According to r2SCAN, antifluorite Rb2O has a unit cell volume of 308.0 Å³, a number of formula units Z of 4 and a volume per atom of 25.67 Å³.
According to r2SCANh, InAl7N8 [Cm] has a unit cell volume (32 atoms) of 349.8 Å³.
At the MACE-MPA-0 (machine-learned potential) level, thortveitite-type Sc2Ge2O7 [C2/m] shows a unit cell volume (Z = 2) of 282.8 Å³.
At the r2SCAN+rVV10 level, C26H36N4O6 [P-1] shows a unit cell volume of 596.2 Å³ and a number of atoms in the cell of 72.
At the r2SCAN level, ReNiSn [P4/nmm] shows a unit cell volume of 99.83 Å³ and a number of formula units Z of 2.
At the BLYP level, HgS [P3121] shows a unit cell volume (6 atoms) of 136.5 Å³.
According to PBEsol, hexagonal Sc3In has a unit cell volume (Z = 2) of 178.5 Å³.
At the PET-OMat-S (machine-learned potential) level, Rh3Cu4Al5 [Cmm2] shows a unit cell volume (Z = 2) of 335.0 Å³.
At the r2SCAN level, CoNi3B2 [Fmm2] shows a unit cell volume of 205.2 Å³ and a number of formula units Z of 4.
At the SevenNet-l3i5 (machine-learned potential) level, Sr2GaNbO6 [P4/mmm] shows a unit cell volume (10 atoms) of 129.8 Å³.
At the PBE level, defect chalcopyrite ZnGa2S4 shows a unit cell volume (Z = 2) of 305.2 Å³.
At the r2SCAN level, PrCoGe3 [I4mm] shows a unit cell volume (10 atoms) of 183.1 Å³.
According to PBEsol, Cs2AuBr [P4/mmm] has a unit cell volume of 150.1 Å³, a number of atoms in the cell of 4 and a volume per atom of 37.52 Å³.
At the OFR2 level, HfPdPb [F-43m] shows a unit cell volume of 257.4 Å³ and a number of formula units Z of 4.
At the r2SCAN level, SrHfNiAs2 [I-4m2] shows a unit cell volume of 216.7 Å³, a number of formula units Z of 2 and a volume per atom of 21.67 Å³.
At the PBEsol+D3 level, K4LiCuAsSb [Cm] shows a unit cell volume of 469.0 Å³ and a number of formula units Z of 2.
At the PBEsol level, La4PdO7 [C2/m] shows a unit cell volume of 360.6 Å³ and a number of atoms in the cell of 24.
At the AM05 level, Sr2FeMoSe6 [Fm-3m] shows a unit cell volume of 959.1 Å³ and a number of atoms in the cell of 40.
At the PBE level, LuIn3 [Pm-3m] shows a unit cell volume (Z = 1) of 98.35 Å³.
At the SevenNet-0 (machine-learned potential) level, RuAgF6 [P-31c] shows a unit cell volume of 251.2 Å³ and a number of atoms in the cell of 16.
At the LDA level, Al2TeS [P4/mmm] shows a unit cell volume of 82.46 Å³ and a number of formula units Z of 1.
According to PET-OMat (a learned potential that was trained on PBE), at its own relaxed structure and not DFT's, cattierite (CoS2) has a unit cell volume of 167.5 Å³, a number of formula units Z of 4 and a volume per atom of 13.96 Å³.
At the SevenNet-0 (machine-learned potential) level, Co3Ga [I4/mmm] shows a unit cell volume (8 atoms) of 91.65 Å³.
According to HSE06, Ba2Pt3CuSn4 [P-4m2] has a unit cell volume of 240.1 Å³ and a number of formula units Z of 1.